Simulation summary

formula & space group & functional & result \\
\hline
HfZr$_{3}$O$_{8}$ & C2/m, monoclinic & CHGNet 0.3.0 (machine-learned potential) & cell volume V (24 atoms) 316.3 Å³; volume per atom 13.18 Å³ \\
MgPdO3 & P-31c & r2SCAN+rVV10 & conventional cell volume 210.0 Å³; number of atoms in the cell 20 \\
Hf$_{4}$RuAlC$_{2}$ & P$\bar{6}$m2, hexagonal & vdW-DF3-opt2 & cell volume (Z = 1) 125.1 Å³ \\
GaBAs$_{2}$ & P$\bar{4}$m2, tetragonal & MACE-MPA-0 (machine-learned potential) & volume of the unit cell (4 atoms) 74.12 Å³ \\
Al$_{4}$GeO$_{8}$ & C2/m, monoclinic & HSE06 & cell volume V 256.4 Å³; number of atoms in the cell 26; volume per atom 9.860 Å³ \\
YTi$_{2}$Al$_{4}$ & I4/mmm, tetragonal & r2SCAN & unit-cell volume (14 atoms) 257.5 Å³ \\
Nb$_{2}$AlC MAX phase & P6$_{3}$/mmc, hexagonal & optPBE-vdW & volume of the conventional unit cell 118.1 Å³; number of formula units Z 2 \\
Ni3AsTe2 & P63/mmc & r2SCAN & unit cell volume 224.6 Å³; number of formula units Z 2; volume per atom 18.72 Å³ \\